{"formula": "PuIn2", "sg": "Cmmm, No. 65", "xc": "GGA-PBEsol", "remark": "not the ground state", "cell volume V (Z = 2) [Å³]": 142.1}
{"formula": "CsIrS2", "sg": "P63/mmc, No. 194", "xc": "SCAN", "conventional cell volume (8 atoms) [Å³]": 176.7}
{"formula": "CrTi16V7O40", "sg": "P1, No. 1", "xc": "r2SCAN+U", "unit-cell volume [Å³]": 682.9, "number of formula units Z": 1, "volume per atom [Å³]": 10.67}
{"formula": "MnTiO3-I", "xc": "r2SCAN+U", "volume of the conventional unit cell (hexagonal axes, Z = 6) [Å³]": 327.3}
{"formula": "GeC2O6", "sg": "C222, No. 21", "xc": "GGA-PBE", "unit cell volume (Z = 2) [Å³]": 193.3}
{"formula": "Cd4ZnS5", "sg": "I-4m2, No. 119", "xc": "GGA-PBEsol", "volume of the unit cell [Å³]": 472.0, "number of formula units Z": 2}
{"formula": "NiPt2Al4", "sg": "C2/m, No. 12", "xc": "SevenNet-0 (machine-learned potential)", "unit cell volume [Å³]": 214.6, "number of formula units Z": 2}
{"formula": "CaAl2ThO6", "sg": "Pmma, No. 51", "xc": "HSE06 hybrid DFT", "volume of the conventional unit cell [Å³]": 208.8, "number of atoms in the cell": 20}
{"formula": "TiSnPt3Se10", "sg": "P3m1, No. 156", "xc": "r2SCAN+rVV10", "unit-cell volume [Å³]": 336.5, "number of formula units Z": 1, "volume per atom [Å³]": 22.43}
{"formula": "SrAuO2", "sg": "P4/mmm, No. 123", "xc": "PET-OMAD-S (machine-learned potential)", "unit cell volume [Å³]": 59.05, "number of atoms in the cell": 4, "volume per atom [Å³]": 14.76}
{"formula": "CO2-III", "sg": "Cmce, No. 64", "xc": "PBEsol+D3", "conventional cell volume (Z = 4) [Å³]": 160.6}
{"formula": "Ba2CaWO6", "sg": "Fm-3m", "xc": "r2SCAN+U", "unit cell volume [Å³]": 594.4, "number of atoms in the cell": 40, "volume per atom [Å³]": 14.86}
{"formula": "NbMoAl10", "sg": "R-3, No. 148", "xc": "GGA-PBEsol", "volume of the unit cell (hexagonal axes, 36 atoms) [Å³]": 561.4}
{"formula": "Ti3Ge", "sg": "I-4, No. 82", "xc": "GGA-PBEsol", "unit cell volume [Å³]": 520.3, "number of atoms in the cell": 32}
{"formula": "NaTlO", "sg": "R-3m, No. 166", "xc": "DFT-LDA", "volume of the unit cell (hexagonal axes) [Å³]": 311.8, "number of atoms in the cell": 18, "volume per atom [Å³]": 17.32}
{"formula": "Bi2GaSnTe6", "sg": "C2/m", "xc": "r2SCAN+rVV10", "volume of the unit cell [Å³]": 1338, "number of atoms in the cell": 40}
{"formula": "LiC", "sg": "P63/mmc, No. 194", "xc": "PET-OMat-S (machine-learned potential)", "cell volume V (Z = 2) [Å³]": 45.70}
{"formula": "RuFe3C4", "sg": "R3, No. 146", "xc": "PET-MAD-S 1.6 (machine-learned potential)", "cell volume (hexagonal axes) [Å³]": 212.8, "number of atoms in the cell": 24}
{"formula": "GaAlP2", "sg": "P-4m2", "xc": "r2SCAN meta-GGA", "cell volume V [Å³]": 81.56, "number of formula units Z": 1, "volume per atom [Å³]": 20.39}
{"formula": "SrBiAsO6", "sg": "P312, No. 149", "xc": "MACE-MPA-0 (machine-learned potential)", "unit-cell volume [Å³]": 133.0, "number of atoms in the cell": 9}
{"formula": "TiNb2Ni3", "sg": "P4/mmm", "xc": "GGA-PBEsol", "unit-cell volume [Å³]": 80.91, "number of formula units Z": 1}
{"formula": "KCdAs", "sg": "P4/nmm, No. 129", "xc": "GGA-PBE", "unit cell volume (6 atoms) [Å³]": 170.6}
{"formula": "monoclinic LiVO3", "sg": "C2/c, No. 15", "xc": "r2SCAN meta-GGA", "unit cell volume [Å³]": 464.8, "number of atoms in the cell": 40, "volume per atom [Å³]": 11.62}
{"formula": "AuCo3In4", "sg": "P3m1", "xc": "GGA-PBEsol", "cell volume V (Z = 1) [Å³]": 140.5}
{"formula": "CsHI2", "sg": "I4/mcm, No. 140", "xc": "HSE06 hybrid DFT", "unit cell volume [Å³]": 705.7, "number of formula units Z": 4, "volume per atom [Å³]": 44.11}
{"formula": "BiInS3", "sg": "Pnma", "xc": "r2SCAN meta-GGA", "conventional cell volume (Z = 4) [Å³]": 490.6}
{"formula": "Li2CdGe", "sg": "Fm-3m", "xc": "r2SCAN meta-GGA", "unit cell volume (Z = 4) [Å³]": 260.6}
{"formula": "Mg8TiSi3O16", "sg": "Pm, No. 6", "xc": "GGA-PBEsol", "unit cell volume [Å³]": 296.2, "number of formula units Z": 1}
{"formula": "NbTiN2", "sg": "P3m1", "xc": "PET-OMat-S (machine-learned potential)", "unit cell volume (Z = 1) [Å³]": 51.31}
{"formula": "Ca5Sb2Te2", "sg": "C2/m, No. 12", "xc": "r2SCAN+rVV10", "unit cell volume (Z = 2) [Å³]": 652.1}
{"formula": "double perovskite Ba2YbOsO6", "xc": "r2SCAN meta-GGA", "volume of the unit cell [Å³]": 576.0, "number of formula units Z": 4, "volume per atom [Å³]": 14.40}
{"formula": "Pb2HfTiSe6", "sg": "P-1", "xc": "HSE06 hybrid DFT", "conventional cell volume [Å³]": 281.6, "number of formula units Z": 1}